When trigonal SrMg2As2(10-11) on top of hexagonal CdS(10-10) is calculated with r2SCAN+rVV10, the ideal work of separation (W_sep) is 0.71 J/m^2, the shortest nearest-neighbor distance across the interface is 2.47 Å and the interface dipole Δ is -1.63 eV.
When cubic ZrO2(110) on top of orthorhombic GeS(001) is calculated with r2SCAN+rVV10, the ideal work of separation (W_sep) is 1.02 J/m^2, the shortest nearest-neighbor distance across the interface is 1.87 Å and the interface dipole Δ is -0.52 eV.
We ran r2SCAN+rVV10 on cubic MgAl2O4(110) on top of cubic Cu3NbSe4(110) and found that its ideal work of separation (W_sep) is 0.981 J/m^2, its shortest nearest-neighbor distance across the interface is 1.93 Å and its interface dipole Δ is 0.658 eV.
When fcc Au(111) on top of cubic Y2O3(110) is calculated with r2SCAN+rVV10 (remark: this method failed a lab check: work of separation), the ideal work of separation (W_sep) is 0.905 J/m^2.
When tetragonal Sr2Nb5O9(001) on top of cubic GaAs(100), lattice match 2 is calculated with r2SCAN+rVV10 (remark: this method failed a lab check: work of separation), the ideal work of separation (W_sep) is 1.23 J/m^2.
When I4/mcm BaTe2(112) on Cmc21 Sr2Nb2O7(010) is calculated with r2SCAN+rVV10, the ideal work of separation (W_sep) is 0.57 J/m^2, the shortest nearest-neighbor distance across the interface is 2.71 Å and the interface dipole Δ is 0.22 eV.
We ran r2SCAN+rVV10 on orthorhombic P2O5(100) on top of trigonal SiO2(01-11) and found that its ideal work of separation (W_sep) is 0.546 J/m^2, its shortest nearest-neighbor distance across the interface is 1.57 Å and its interface dipole Δ is 0.686 eV.
We ran r2SCAN+rVV10 on Fm-3m LiCl(100) on Pna21 ZnCl2(100) and found that its ideal work of separation (W_sep) is 0.389 J/m^2, its shortest nearest-neighbor distance across the interface is 2.32 Å and its interface dipole Δ is -1.37 eV.